triclinic AgRhLa₃ (space group P1̄)
functional: r2SCAN meta-GGA
mean Bader effective charge QB of La: 1.05 e
mean Bader effective charge QB of Rh: -1.76 e
mean Bader effective charge QB of Ag: -1.39 e